Compound	Symmetry	Functional	Remark	Result
Zr2AlN	R-3m, No. 166	LDA	-	conventional cell volume (hexagonal axes, 12 atoms) 188.3 Å³
wurtzite AlSb	-	PBE	-	conventional cell volume (Z = 2) 121.0 Å³; volume per atom 30.25 Å³
PbBiO2Br	I4mm, No. 107	r2SCAN+rVV10	-	conventional cell volume 201.9 Å³; number of atoms in the cell 10
TaCoAs	Pnma, No. 62	r²SCAN	-	conventional cell volume (12 atoms) 165.4 Å³
ScCu2InO4	P-3m1, No. 164	r²SCAN	-	conventional cell volume (8 atoms) 105.5 Å³
Sr3CaRuN4	P1, No. 1	r²SCAN	-	conventional cell volume (18 atoms) 316.9 Å³
InNbO3	Fd-3m, No. 227	HSE06	-	conventional cell volume 1178 Å³; number of atoms in the cell 80
MgGeSi	R3m, No. 160	PET-OMAD-S (machine-learned potential)	-	conventional cell volume (hexagonal axes, Z = 3) 176.6 Å³
BaCN2	R-3m, No. 166	PBEsol	-	conventional cell volume (hexagonal axes) 190.0 Å³; number of atoms in the cell 12
NaCuMnS2	P3m1, No. 156	PBE	-	conventional cell volume (Z = 1) 91.70 Å³
Ag2BiNi2V2O8(AsO4)	Cc, No. 9	r2SCAN+U	-	conventional cell volume (Z = 4) 1016 Å³; volume per atom 12.70 Å³
MgCrRhS4	Imma	r²SCAN	-	conventional cell volume 521.1 Å³; number of atoms in the cell 28; volume per atom 18.61 Å³
WSSe	P-3m1	PET-OMAD-S+D3(BJ) (machine-learned potential)	-	conventional cell volume (Z = 2) 106.1 Å³
CsRbCoH5	Amm2	r²SCAN	-	conventional cell volume 556.8 Å³; number of atoms in the cell 32
K2BaCdBiSb	I212121, No. 24	PBE0	-	conventional cell volume (24 atoms) 974.4 Å³
PdCuSi	P4/nmm	r²SCAN	-	conventional cell volume 80.04 Å³; number of formula units Z 2
Rb4La3BiS8	R-3m, No. 166	r2SCAN+rVV10	-	conventional cell volume (hexagonal axes, 48 atoms) 1432 Å³
Ti3Nb2Cu5	P3m1, No. 156	r²SCAN	-	conventional cell volume (10 atoms) 147.9 Å³; volume per atom 14.79 Å³
Mn6PtNi	P4/mmm, No. 123	LDA	doubtful	conventional cell volume 85.45 Å³; number of formula units Z 1; volume per atom 10.68 Å³
ScHf3Co4	Pmmm, No. 47	r²SCAN	-	conventional cell volume 126.5 Å³; number of formula units Z 1
B6N5P	R32, No. 155	rVV10	-	conventional cell volume (hexagonal axes, Z = 3) 378.6 Å³; volume per atom 10.52 Å³
RhPb2	I4/mcm, No. 140	PET-OMat-S (machine-learned potential)	-	conventional cell volume (Z = 4) 275.8 Å³; volume per atom 22.98 Å³
MnP-type NiSi	Pnma	PBEsol	-	conventional cell volume 94.40 Å³; number of atoms in the cell 8
Sr2CaSnO	P4/mmm, No. 123	BLYP	-	conventional cell volume 135.5 Å³; number of formula units Z 1; volume per atom 27.11 Å³